r2SCAN+rVV10 gives As0.13Sb0.1Te0.53Se0.24 glass (remark: a learned potential made the glass; its conductivities tend to be high) a Cahill–Pohl κ_min at room temperature of 0.23 W m-1 K-1, a κ_min (Cahill-Pohl, high-T limit) of 0.24 W m-1 K-1, a longitudinal elastic wave speed of 2.15 km s⁻¹ and a shear wave velocity of 1.13 km s⁻¹.
hybrid DFT (HSE06) predicts that Cs3Ag2HP4O14 in P-1 has a magnitude of the largest Ag magnetic moment within atomic spheres of 0.54 Bohr magnetons.
r2SCAN+rVV10 gives tetragonal InGaSb2(001) [zincblende (100)] covered by tetragonal Sr3Ti2O7(001) a work per unit area to separate the interface into two free surfaces of 0.74 J m⁻², a shortest film–substrate distance of 1.90 Å and an interfacial dipole energy of -2.76 eV.
r2SCAN+U gives double perovskite Ca2MnReO6 in P21/c, No. 14 a bulk modulus divided by modulus of rigidity of 2.15, a P-wave velocity VP of 6.26 km s⁻¹, a transverse sound velocity of 3.35 km s⁻¹, a Debye velocity of 3.75 km s⁻¹, a ΘD of 489 K and a minimum lattice thermal conductivity of 1.4 W m-1 K-1.